Computed values

Compound; Space group; Functional; Result
Hf2Zr2O; No. 123; DFT (r2SCAN); "zirconium electric field gradient (V_zz) 1.43 ×10²¹ V/m²; (V_xx − V_yy)/V_zz at the Zr site 0.69; absolute value of eQV_zz/h at the zirconium nucleus 6.09 MHz; highest zero-field quadrupole resonance frequency of the Zr nuclei 1.69 MHz; oxygen electric field gradient (V_zz) -0.20 ×10²¹ V/m²; (V_xx − V_yy)/V_zz at the O site 0.00"
BaAu2In; No. 166; DFT (r2SCAN); "barium electric field gradient (V_zz) -9.02 ×10²¹ V/m²; (V_xx − V_yy)/V_zz at the Ba site 0.00; absolute value of eQV_zz/h at the barium nucleus 51.5 MHz; highest zero-field quadrupole resonance frequency of the Ba nuclei 25.7 MHz; indium electric field gradient (V_zz) 13.7 ×10²¹ V/m²; (V_xx − V_yy)/V_zz at the In site 0.00"
C5H14AsNO4; No. 4; r2SCAN+rVV10; "arsenic electric field gradient (V_zz) -8.71 ×10²¹ V/m²; (V_xx − V_yy)/V_zz at the As site 0.44; absolute value of eQV_zz/h at the arsenic nucleus 65.5 MHz; highest zero-field quadrupole resonance frequency of the As nuclei 33.8 MHz; nitrogen electric field gradient (V_zz) -2.79 ×10²¹ V/m²; (V_xx − V_yy)/V_zz at the N site 0.90"
VAuGa; No. 129; DFT (r2SCAN); "vanadium electric field gradient (V_zz) 1.94 ×10²¹ V/m²; (V_xx − V_yy)/V_zz at the V site 0.00; absolute value of eQV_zz/h at the vanadium nucleus 2.44 MHz; highest zero-field quadrupole resonance frequency of the V nuclei 0.523 MHz; gallium electric field gradient (V_zz) -2.78 ×10²¹ V/m²; (V_xx − V_yy)/V_zz at the Ga site 0.00"